First-principles data

Within Kwant, on bands from HSE06 with spin-orbit coupling, FeSi4P4 [P1, #1] (remark: for an indirect gap, without phonons) is found to have a tunneling current density at 0.3 V reverse bias of -3.9 log₁₀ of A/cm².